Computed values

[HSE06] Pb₇Ge₄Si (space group P3m1, No. 156): volume of the conventional unit cell (12 atoms) = 396.4 Å³, volume per atom = 33.04 Å³
[r²SCAN] Ti₄CP₂N (space group P3̄m1, No. 164): unit cell volume = 98.95 Å³, number of atoms in the cell = 8
[PBE] W₃Rb (space group Fm3̄m, No. 225): unit cell volume (16 atoms) = 295.2 Å³
[PBEsol] YZrIn (space group P63/mmc): volume of the unit cell (Z = 2) = 145.5 Å³
[HSE06] Cr₈WTaHf₂ (space group P4̄m2, No. 115): cell volume = 164.7 Å³, number of formula units Z = 1, volume per atom = 13.73 Å³
[PBEsol] Zn₃Ca₂Ge (space group Pmc2₁, No. 26): unit cell volume = 238.8 Å³, number of formula units Z = 2
[MACE-MPA-0 (machine-learned potential)] ordered WGe₀.₆Si₁.₄ (space group Fmm2, No. 42): conventional cell volume (60 atoms) = 840.5 Å³
[PBE] lead diiodide (space group Fd3̄m, No. 227): cell volume (Z = 16) = 2327 Å³
[r²SCAN] ordered Ni₃Sb₀.₈As₀.₂ (space group P4/mmm, No. 123): unit cell volume = 246.4 Å³, number of atoms in the cell = 20
[SevenNet-l3i5 (machine-learned potential)] AlInMn (space group P4₂/mmc, No. 131) (remark: not the ground state): unit cell volume (Z = 2) = 111.9 Å³, volume per atom = 18.66 Å³
[WC] rock-salt InN (space group Fm-3m): unit-cell volume = 100.3 Å³, number of formula units Z = 4
[HSE06] disilicon tritelluride (space group P6₁22, No. 178): conventional cell volume = 1151 Å³, number of formula units Z = 6